Computed values

| Formula | Space group | Theory | Remark | V_O hopping barrier E_mig for the easiest percolating pathway at the HSE06 level [eV] |
|---|---|---|---|---|
| Ba4Ti3O10 | Fmm2 | HSE06 (on a learned potential's structures, which DFT didn't relax again where its forces were small, with any size correction from that potential's own relaxations, and in HSE06's lattice) | here with no correction for the supercell's size | 0.64 |